{"formula": "Ba2Zn3Al4Ge", "sg": "P-4m2", "xc": "DFT (r2SCAN)", "quadrupole coupling size (Ge) [MHz]": 39.0, "highest NQR line (Ge) [MHz]": 6.50}
{"formula": "RbCaVS4", "sg": "P21/m", "xc": "r²SCAN+rVV10", "quadrupole coupling size (Ca) [MHz]": 2.01, "highest NQR line (Ca) [MHz]": 0.421, "field gradient Vzz (V) [×10²¹ V/m²]": -1.53, "field gradient's asymmetry (V)": 0.77, "quadrupole coupling size (V) [MHz]": 1.92, "highest NQR line (V) [MHz]": 0.386}
{"formula": "RbCuBr2F", "sg": "P21/m", "xc": "r²SCAN+U+rVV10", "quadrupole coupling size (Cu) [MHz]": 67.4, "highest NQR line (Cu) [MHz]": 35.1, "field gradient Vzz (F) [×10²¹ V/m²]": 11.4, "field gradient's asymmetry (F)": 0.18}
{"formula": "ScHfSi4", "sg": "Amm2", "xc": "DFT (r2SCAN)", "quadrupole coupling size (Hf) [MHz]": 227, "highest NQR line (Hf) [MHz]": 48.6}
{"formula": "C12H36GaI3O6S6", "sg": "R-3", "xc": "r²SCAN+rVV10", "quadrupole coupling size (O) [MHz]": 10.6, "highest NQR line (O) [MHz]": 3.13, "field gradient Vzz (S) [×10²¹ V/m²]": -21.6, "field gradient's asymmetry (S)": 0.58, "quadrupole coupling size (S) [MHz]": 36.2, "highest NQR line (S) [MHz]": 19.1}
{"formula": "Sr2YMn2GaO7", "sg": "Ima2", "xc": "r²SCAN+U", "quadrupole coupling size (Ga) [MHz]": 33.6, "highest NQR line (Ga) [MHz]": 16.8}
{"formula": "EuCuScSeS2", "sg": "Cmcm", "xc": "DFT (r2SCAN)", "quadrupole coupling size (Cu) [MHz]": 10.0, "highest NQR line (Cu) [MHz]": 5.23, "field gradient Vzz (Sc) [×10²¹ V/m²]": 1.04, "field gradient's asymmetry (Sc)": 0.56, "quadrupole coupling size (Sc) [MHz]": 5.54, "highest NQR line (Sc) [MHz]": 1.15}
{"formula": "CaPb3I2Br6", "sg": "C2/m", "xc": "r²SCAN+rVV10", "quadrupole coupling size (I) [MHz]": 417, "highest NQR line (I) [MHz]": 113}